manganese tungsten bromide (MnWBr₅) (C2/m); r2SCAN+U+rVV10; unit cell volume (Z = 4) 842.8 Å³; volume per atom 30.10 Å³
intermetallic TaNb (Fd3̄m); PBEsol; unit cell volume (16 atoms) 281.3 Å³
Cs₈Hf₄AsF₂₁ (P3m1); r2SCAN; unit cell volume 724.9 Å³; number of atoms in the cell 34
scandium cobalt vanadium oxide (Sc₂CoVO₆) (R3); PBEsol (remark: doubtful); unit cell volume (hexagonal axes) 312.0 Å³; number of atoms in the cell 30
gallium aluminum indium arsenide (Ga₂AlIn₂As₅) (R3m); r2SCAN; unit cell volume (hexagonal axes) 750.8 Å³; number of formula units Z 3
alpha-Al₄SiC₄; r2SCAN; unit cell volume (18 atoms) 201.6 Å³
rubidium silver mercury selenide (RbAgHgSe₂) (I4̄m2); r2SCAN; unit cell volume 278.3 Å³; number of formula units Z 2; volume per atom 27.83 Å³
CrSbO₃ (R3c); r2SCAN+rVV10; unit cell volume (hexagonal axes, 30 atoms) 366.3 Å³